First-principles data

crystal	symmetry	method	result	experiment
Sr₇SnP₆	Ibam, no. 72	r²SCAN+rVV10	energy above hull 89 meV/atom; cohesive energy 3.87 eV/atom; density 3.48 g/cm³; formation energy with spin-orbit coupling -1.126 eV/atom	-
Mg9Si5	R-3	DFT-r2SCAN	energy above hull 69 meV/atom; cohesive energy 2.89 eV/atom; density 2.18 g/cm³	-
NaLiTl2Cl8	I-4	r²SCAN+rVV10	energy above hull 37 meV/atom; cohesive energy 2.80 eV/atom; density 3.97 g/cm³; formation energy with spin-orbit coupling -1.290 eV/atom	-
NaCuZrSeS₂	Cmcm, no. 63	DFT-r2SCAN	energy above hull 8 meV/atom; cohesive energy 4.53 eV/atom; density 4.29 g/cm³	-
CsCuBr3	C2221	r²SCAN+U+rVV10	energy above hull 0.0 meV/atom; density 4.84 g/cm³	-
Li4TcO4	P-1	DFT-r2SCAN	energy above hull 22 meV/atom; cohesive energy 4.64 eV/atom; density 3.67 g/cm³	-
Na₄SiS₄ (sodium tetrathiosilicate)	P4̄2₁c, no. 114	DFT-r2SCAN	energy above hull 9 meV/atom; cohesive energy 3.57 eV/atom; density 2.08 g/cm³	-
Na₅PuO₅	C2/m, no. 12	DFT-r2SCAN	energy above hull 0.0 meV/atom; cohesive energy 4.23 eV/atom; density 4.72 g/cm³; formation energy with spin-orbit coupling -2.184 eV/atom	-
RbCuGaF₆	C2, no. 5	DFT-r2SCAN	energy above hull 33 meV/atom; cohesive energy 4.02 eV/atom; density 3.79 g/cm³	-
Rb₅InPb₈	R3̄m, no. 166	DFT-r2SCAN	energy above hull 0.0 meV/atom; cohesive energy 2.37 eV/atom; density 6.48 g/cm³; formation energy with spin-orbit coupling -0.347 eV/atom	-
Ag₄TiTe₄	I4̄2m, no. 121	r²SCAN+rVV10	energy above hull 52 meV/atom; cohesive energy 3.35 eV/atom; density 6.35 g/cm³; formation energy with spin-orbit coupling -0.272 eV/atom	-
Ag2NiF4	Pbam	r²SCAN+U	energy above hull 0.0 meV/atom; density 6.45 g/cm³	-
SrSO₄ (strontium sulphate)	Pnma, no. 62	DFT-r2SCAN	energy above hull 43 meV/atom; cohesive energy 5.07 eV/atom; density 3.62 g/cm³	density = 3.98 g/cm³ (celestine)
Re₂OF₈	C2/m, no. 12	r²SCAN+rVV10	energy above hull 90 meV/atom; cohesive energy 4.55 eV/atom; density 5.83 g/cm³; formation energy with spin-orbit coupling -2.181 eV/atom	-
Rb₂MnCr₂Se₆	C2/m, no. 12	r²SCAN+rVV10	energy above hull 6 meV/atom; cohesive energy 3.64 eV/atom; density 4.73 g/cm³	-
PtCr₂O₈	C2/m, no. 12	r²SCAN+rVV10	energy above hull 27 meV/atom; cohesive energy 4.70 eV/atom; density 5.14 g/cm³; formation energy with spin-orbit coupling -1.403 eV/atom	-
Mg(ClO4)2·2H2O	C2/m	r²SCAN+rVV10	energy above hull 47 meV/atom; cohesive energy 3.27 eV/atom; density 2.37 g/cm³	-
Na₄U₃MoN₈	R3̄m, no. 166	DFT-r2SCAN	energy above hull 69 meV/atom; cohesive energy 5.07 eV/atom; density 7.50 g/cm³; formation energy with spin-orbit coupling -1.070 eV/atom	-
Zn₃PI₃	Pm, no. 6	r²SCAN+rVV10	energy above hull 0.0 meV/atom; cohesive energy 2.39 eV/atom; density 4.93 g/cm³; formation energy with spin-orbit coupling -0.525 eV/atom	Zn3PI3 (disordered defect zincblende, F-43m): density = 4.87 g/cm³
Ba₃CaNp₂O₉	C2, no. 5	r²SCAN+U	energy above hull 37 meV/atom; density 7.16 g/cm³	-
RbHg₂PaBr₆	P2₁/c, no. 14	r²SCAN+rVV10	energy above hull 91 meV/atom; cohesive energy 3.10 eV/atom; density 5.27 g/cm³; formation energy with spin-orbit coupling -1.280 eV/atom	-
Na₂ReF₇	C2/c, no. 15	DFT-r2SCAN	energy above hull 2 meV/atom; cohesive energy 4.26 eV/atom; density 4.67 g/cm³; formation energy with spin-orbit coupling -2.668 eV/atom	-
Mg2TaNi3Sb3	Cc	DFT-r2SCAN	energy above hull 0.0 meV/atom; cohesive energy 4.13 eV/atom; density 7.90 g/cm³; formation energy with spin-orbit coupling -0.462 eV/atom	-
In₆SnCl₈	R3̄, no. 148	r²SCAN+rVV10	energy above hull 76 meV/atom; cohesive energy 2.99 eV/atom; density 3.87 g/cm³; formation energy with spin-orbit coupling -0.991 eV/atom	-